Calculated properties

Q: What does r2SCAN give for Re4Zr9P [P6_3/mmc]?
A: The net moment is 0.00 μB/formula unit.

Q: What does r2SCAN+rVV10 give for Cs2SiSe2S [C2/m]?
A: The net moment is 0.00 μB/formula unit.

Q: What does r2SCAN give for HgCuSe2 [I-42d]?
A: The magnetic moment per formula unit is 0.00 μB.

Task: estimate the r2SCAN result for TiCaAs [P4/nmm].
Answer: total magnetic moment per formula unit 0.00 μB

Q: What does r2SCAN give for CoCuNaS2 [P3m1]?
A: The net moment per formula unit is 0.00 μB.

Task: estimate the PBEsol result for delafossite NiAgO2 [R-3m].
Answer: magnetic moment per formula unit 0.80 μB

Task: estimate the r2SCAN result for ScPdAs [P-62m].
Answer: total spin moment per formula unit 0.00 μB

Task: estimate the r2SCAN+rVV10 result for Na2Ni4CuSn3 [I4/mmm].
Answer: magnetic moment 0.00 μB per formula unit